Computed values

Calculations on Sr3ZrGe2O9 (space group P-3m1) with r2SCAN yield a unit cell volume (Z = 1) of 179.7 Å³ and a volume per atom of 11.98 Å³.

Calculations on UCuAs2 (space group P4/nmm) with r2SCAN yield a unit cell volume of 151.9 Å³, a number of atoms in the cell of 8 and a volume per atom of 18.98 Å³.

Calculations on Na12Nb4O15(O2) (space group P1, triclinic) with r2SCAN yield a unit cell volume of 401.3 Å³ and a number of atoms in the cell of 33.

With PET-OMat-S (machine-learned potential), we obtain for Nb2WRuO8 (space group Cmm2, orthorhombic) a unit cell volume (Z = 2) of 285.0 Å³ and a volume per atom of 11.87 Å³.

Calculations on InTe (space group I4/mcm, tetragonal) with PET-OMAD-S (machine-learned potential) yield a unit cell volume (Z = 8) of 489.1 Å³.

With r2SCAN, we obtain for HfRuCuSi2 (space group I-4m2, tetragonal) a unit cell volume of 145.1 Å³, a number of formula units Z of 2 and a volume per atom of 14.51 Å³.

With WC, we obtain for CaMg5Se6 (space group C2/m) a unit cell volume of 515.6 Å³ and a number of formula units Z of 2.

With r2SCAN, we obtain for Y4CoSn (space group C2/c, monoclinic) a unit cell volume of 655.0 Å³ and a number of formula units Z of 4.

Calculations on In3GaAl2Sb6 (space group Cm, monoclinic) with PET-OMAD-S+D3(BJ) (machine-learned potential) yield a unit cell volume (Z = 2) of 733.1 Å³ and a volume per atom of 30.55 Å³.

With r2SCAN, we obtain for Sr2ScNbO6 (space group P4/mmm, tetragonal) a unit cell volume (10 atoms) of 133.1 Å³ and a volume per atom of 13.31 Å³.

With MACE-MPA-0 (machine-learned potential), we obtain for LiTl2TiCl6 (space group R-3, rhombohedral) a unit cell volume (hexagonal axes, Z = 3) of 746.3 Å³.

Calculations on zircon-type HoVO4 with r2SCAN yield a unit cell volume of 314.2 Å³, a number of atoms in the cell of 24 and a volume per atom of 13.09 Å³.

With PBE, we obtain for ordered In0.25Sc0.25Al0.5N (space group P3m1, trigonal) a unit cell volume of 103.5 Å³ and a number of atoms in the cell of 8.

Calculations on Ru5Pd2Si2Ge2 (space group P3m1, trigonal) with PET-OMat-S (machine-learned potential) yield a unit cell volume (Z = 1) of 164.9 Å³.

Calculations on In5PAs3Sb (space group R3m, rhombohedral) with PBEsol yield a unit cell volume (hexagonal axes) of 865.6 Å³ and a number of formula units Z of 3.

Calculations on D019 Ti3In with r2SCAN yield a unit cell volume of 143.8 Å³, a number of atoms in the cell of 8 and a volume per atom of 17.98 Å³.

With PBE+D3, we obtain for ordered RbI0.75Cl0.25 (space group Pm-3m, cubic) a unit cell volume of 392.1 Å³ and a number of atoms in the cell of 8.

Calculations on Li2ZnGeTe4 (space group I-42m, tetragonal) with rev-vdW-DF2 yield a unit cell volume of 477.2 Å³ and a number of formula units Z of 2.

Calculations on Sc2AsSe (space group P4/mmm, tetragonal) with PET-OMAD-S (machine-learned potential) yield a unit cell volume (Z = 1) of 78.75 Å³ and a volume per atom of 19.69 Å³.

With r2SCAN, we obtain for ScMg3 (space group Pm-3m, cubic) a unit cell volume (Z = 1) of 91.56 Å³.

With PBEsol, we obtain for Ni3Bi4 (space group C2/m) a unit cell volume (14 atoms) of 285.7 Å³.

With r2SCAN, we obtain for ScMnBi2 (space group P-6m2, hexagonal) a unit cell volume (8 atoms) of 207.2 Å³.

Calculations on SrPbCo4C4 (space group I422, tetragonal) with r²SCAN+rVV10 yield a unit cell volume (20 atoms) of 309.7 Å³.

Calculations on In7P4As3 (space group R3m, rhombohedral) with GFN1-xTB (tight binding) yield a unit cell volume (hexagonal axes) of 1141 Å³ and a number of formula units Z of 3.